crystal, symmetry, method, result
Pb3PdO4, P4mm, HSE06+D3, unit cell volume (8 atoms) 143.4 Å³; volume per atom 17.93 Å³
Co3Sn3As4, P2_1/c, r²SCAN+rVV10, unit cell volume (40 atoms) 697.2 Å³; volume per atom 17.43 Å³
MgBe7Sn8As16, I-4, r²SCANh, unit cell volume 1453 Å³; number of atoms in the cell 64; volume per atom 22.71 Å³
TlCd2F5, Cmcm, DFT-r2SCAN, unit cell volume 555.8 Å³; number of formula units Z 4
BeZnS2, P-4m2, PET-OMat-S (machine-learned potential), unit cell volume (4 atoms) 68.78 Å³; volume per atom 17.20 Å³
HfNbMo2N4, P3m1, DFT-PBEsol, unit cell volume 82.68 Å³; number of atoms in the cell 8
Na3Li3CdI8, R-3m, r²SCAN+rVV10, unit cell volume (hexagonal axes) 1404 Å³; number of formula units Z 3
La3Pt2, R-3, SevenNet-l3i5 (machine-learned potential), "unit cell volume (hexagonal axes, Z = 9) 1263 Å³"